DFT results

* LaCuSnS₃ [#11]: r²SCAN (remark: has imaginary modes; without LO-TO splitting) highest phonon wavenumber at q = 0 (without LO–TO splitting) 302 cm-1
* spodiosite-type Ca₂(AsO₄)Cl: r²SCAN (remark: without LO-TO splitting) highest phonon wavenumber at q = 0 (without LO–TO splitting) 877 cm-1